Simulation summary

[r2SCAN+rVV10] Y2AuSb4 (P-4m2): yttrium 4d density of states at the Fermi energy per eV per yttrium atom = 0.32, gold 5d density of states at the Fermi energy per eV per gold atom = 0.11, antimony 5s density of states at the Fermi energy per eV per antimony atom = 0.030, antimony 5p density of states at the Fermi energy per eV per antimony atom = 0.42